Simulation summary

| compound | space group | theory | result |
|---|---|---|---|
| Hg3MgSeTe3 | R3m | vdW-DF3-opt1 | conventional cell volume (hexagonal axes) 799.9 Å³; number of formula units Z 3; volume per atom 33.33 Å³ |
| ClHNPr | P6_3mc | rev-vdW-DF2 | conventional cell volume 142.4 Å³; number of atoms in the cell 8 |